DFT results

* AgVSe<sub>2</sub> (Pbcm, no. 57): r²SCAN m*<sub>h</sub>,b 2.0 mₑ, hole effective mass along the a axis 3.6 mₑ, hole effective mass along the c axis 14 mₑ
* Pb<sub>3</sub>As<sub>2</sub>Te<sub>6</sub> (R-3m, no. 166): r2SCAN+rVV10 ab-plane hole mass 0.17 mₑ, hole effective mass along the c axis 0.43 mₑ
* C8H12N2O3 (P-1): r2SCAN+rVV10 hole effective mass m<sub>h</sub>* at 3° from [100] 3.2 mₑ, hole mass 9° off the (010) normal 26 mₑ
* MgNiW<sub>2</sub>O<sub>8</sub> (P1, no. 1): r2SCAN+U m*<sub>h</sub> (5° off [01−1]) 1.5 mₑ, m*<sub>h</sub> (18° off [101]) 6.0 mₑ, m*<sub>h</sub> (15° off [1−1−1]) 10 mₑ
* C<sub>8</sub>H<sub>18</sub>N<sub>12</sub> (P-1, no. 2): r2SCAN+rVV10 valence-band hole effective mass at an angle of 7° to the reciprocal axis a* 42 mₑ
* ZnInAlTe<sub>4</sub> (I-4, no. 82): r2SCAN+rVV10 ab-plane hole mass 0.50 mₑ, hole effective mass along the c axis 0.64 mₑ
* C<sub>4</sub>H<sub>14</sub>F<sub>4</sub>N<sub>2</sub>Si (P2<sub>1</sub>/c, no. 14): r2SCAN+rVV10 m*<sub>h</sub> (8° off [10−1]) 1.7 mₑ, m*<sub>h</sub> (2° off [101]) 6.1 mₑ, m*<sub>h</sub>,b 6.3 mₑ
* La<sub>2</sub>SiO<sub>4</sub>(CN<sub>2</sub>) (P-1, no. 2): r²SCAN hole effective mass m<sub>h</sub>* at 4° from [100] 0.64 mₑ, hole mass 6° off the (010) normal 3.5 mₑ, m<sub>h</sub> at 6° to the (001) plane normal 20 mₑ
* RbAcCuO<sub>3</sub> (C2/m, no. 12): r²SCAN m*<sub>h</sub>,b 0.27 mₑ, hole effective mass along the a axis 8.7 mₑ
* C<sub>12</sub>H<sub>8</sub>CuN<sub>6</sub>O<sub>7</sub> (C2/c, no. 15): r2SCAN+rVV10 m*<sub>h</sub>,b 32 mₑ
* BaSi<sub>2</sub>TeO<sub>8</sub> (C2/m, no. 12): r²SCAN m*<sub>h</sub> (16° off [10−1]) 1.4 mₑ, m*<sub>h</sub>,b 2.5 mₑ, m*<sub>h</sub> (15° off [101]) 26 mₑ
* NaAlGe<sub>2</sub>O<sub>6</sub> (C2/c, no. 15): r²SCAN hole effective mass m<sub>h</sub>* at 4° from [100] 2.2 mₑ, m*<sub>h</sub>,b 9.4 mₑ, m<sub>h</sub> at 4° to the (001) plane normal 12 mₑ
* AgNpCl<sub>6</sub> (R-3, no. 148): r2SCAN+rVV10 ab-plane hole mass 2.5 mₑ, hole effective mass along the c axis 3.3 mₑ
* Zn2In2O5 (P63/mmc): r²SCAN ab-plane hole mass 2.2 mₑ, hole effective mass along the c axis 12 mₑ
* FrAuSe2 (P4/mbm): r2SCAN+rVV10 ab-plane hole mass 0.90 mₑ, hole effective mass along the c axis 1.1 mₑ
* KScCrCl6 (C2/c): r2SCAN+U+rVV10 hole effective mass m<sub>h</sub>* at 6° from [100] 32 mₑ, m*<sub>h</sub>,b 37 mₑ
* calcite-type MnCO3: r2SCAN+U ab-plane hole mass 3.0 mₑ, hole effective mass along the c axis 8.4 mₑ
* Ba<sub>2</sub>In(OH)<sub>7</sub> (C2/c, no. 15): r²SCAN m*<sub>h</sub> (3° off [101]) 4.6 mₑ, m*<sub>h</sub>,b 14 mₑ, m*<sub>h</sub> (4° off [10−1]) 36 mₑ
* NaFe<sub>3</sub>O<sub>5</sub> (Pnnm, no. 58): r2SCAN+U hole effective mass along the c axis 0.59 mₑ, hole effective mass along the a axis 1.6 mₑ
* Rb<sub>2</sub>Li<sub>2</sub>NpSe<sub>4</sub> (C2/m, no. 12): r2SCAN+rVV10 m*<sub>h</sub>,b 1.3 mₑ, hole effective mass m<sub>h</sub>* at 19° from [100] 3.1 mₑ, m<sub>h</sub> at 19° to the (001) plane normal 8.2 mₑ
* BaAu<sub>2</sub>GeTe<sub>2</sub>S<sub>2</sub> (C2, no. 5): r2SCAN+rVV10 valence-band hole effective mass at an angle of 10° to the reciprocal axis a* 0.53 mₑ, m*<sub>h</sub>,b 0.92 mₑ, valence-band hole effective mass at an angle of 10° to c 2.8 mₑ
* C<sub>13</sub>H<sub>14</sub>O<sub>3</sub> (P-1, no. 2): r2SCAN+rVV10 effective mass of holes at 2° to the b-axis 14 mₑ
* Ba<sub>2</sub>AmB<sub>6</sub>O<sub>12</sub> (R-3, no. 148): r²SCAN ab-plane hole mass 30 mₑ
* LaCuF<sub>6</sub> (R-3m, no. 166): r²SCAN ab-plane hole mass 9.7 mₑ, hole effective mass along the c axis 6.2 mₑ